DFT results

Task: estimate the r2SCAN+SOC result for PtAg2 in P2/m.
Answer: volume of the conventional unit cell 197.3 Å³ and number of atoms in the cell 12

Task: estimate the HSE06 result for Nb2O5 in No. 5.
Answer: volume of the conventional unit cell (Z = 16) 1569 Å³

Q: What does MS-B86bl give for LaYPt2 in No. 38?
A: The volume of the conventional unit cell (8 atoms) is 188.2 Å³.

Task: estimate the PBEsol result for DyTaO4 in P2/c (remark: not the ground state).
Answer: volume of the conventional unit cell 145.9 Å³ and number of formula units Z 2

Q: What does HSEsol+SOC give for Sc4BiTe3 in No. 65?
A: The volume of the conventional unit cell (16 atoms) is 395.6 Å³ and the volume per atom is 24.73 Å³.

Q: What does PBE give for NaAuSe in No. 129?
A: The volume of the conventional unit cell is 133.2 Å³, the number of formula units Z is 2 and the volume per atom is 22.20 Å³.

Q: What does r2SCAN+D3(BJ)-ATM give for ScPdCuGe2 in I-4m2?
A: The volume of the conventional unit cell (10 atoms) is 162.3 Å³.

Task: estimate the PBEsol result for GaAlB2N4 in No. 160.
Answer: volume of the conventional unit cell (hexagonal axes) 200.6 Å³, number of atoms in the cell 24 and volume per atom 8.357 Å³